Q: What does DFT-r2SCAN give for Ag3PdBr2Cl6 in C2/m?
A: The magnetization is 0.015 T and the spin polarization P at the Fermi energy is -24 %.

Q: What does DFT-r2SCAN give for Y7Ag3 in No. 186?
A: The magnetization is 0.090 T and the spin polarization P at the Fermi energy is -19 %.

Task: estimate the r2SCAN+rVV10 result for PaHSBr in No. 160.
Answer: magnetization 0.13 T and spin polarization P at the Fermi energy 100 %

Q: What does DFT-r2SCAN give for ZrFeCo4 in F-43m?
A: The magnetization is 1.32 T and the spin polarization P at the Fermi energy is -30 %.

Q: What does r2SCAN+rVV10 give for MnF5 in No. 62?
A: The magnetization is 0.30 T.

Task: estimate the DFT-r2SCAN result for Fe3Si in No. 194.
Answer: magnetization 1.82 T and spin polarization P at the Fermi energy -17 %
Experiment gives Fe3Si (Fm-3m) a saturation magnetisation of 1.24 T.

Task: estimate the DFT-r2SCAN result for Ag2GaSnS4 in No. 82.
Answer: magnetization 0.054 T and spin polarization P at the Fermi energy 39 %

Task: estimate the DFT-r2SCAN result for Sc3TaCo4 in No. 47.
Answer: magnetization 0.22 T and spin polarization P at the Fermi energy 56 %

Q: What does DFT-r2SCAN give for Sr2PdAlO6 in No. 166?
A: The magnetization is 0.096 T and the spin polarization P at the Fermi energy is -100 %.

Q: What does r2SCAN+U give for NaCuCoO4 in No. 10?
A: The magnetization is 0.15 T and the spin polarization P at the Fermi energy is 100 %.

Q: What does r2SCAN+U give for Na2Mn3O7 in P-1?
A: The magnetization is 0.76 T.

Q: What does r2SCAN+rVV10 give for MnCrTe3 in No. 148?
A: The magnetization is 0.64 T and the spin polarization P at the Fermi energy is 90 %.

Task: estimate the r2SCAN+rVV10 result for Cs2Bi2PaS6 in No. 12.
Answer: magnetization 0.033 T

Q: What does DFT-r2SCAN give for WFe3Ir4 in No. 12?
A: The magnetization is 0.33 T and the spin polarization P at the Fermi energy is -19 %.

Task: estimate the DFT-r2SCAN result for Y2IrSi2 in No. 12.
Answer: magnetization 0.071 T and spin polarization P at the Fermi energy 22 %